Q: What does r²SCAN give for LaSc$_{4}$Al$_{5}$ (space group #123)?
A: The states at the Fermi level per eV per atom of its element (La 5d) is 0.60, the states at the Fermi level per eV per atom of its element (La 4f) is 0.17, the states at the Fermi level per eV per atom of its element (Sc 3d) is 0.51 and the states at the Fermi level per eV per atom of its element (Al 3p) is 0.18.

Q: What does r²SCAN give for Y2MnNi4P3 (space group P-4m2)?
A: The net magnetic moment is 0.0 μB/atom.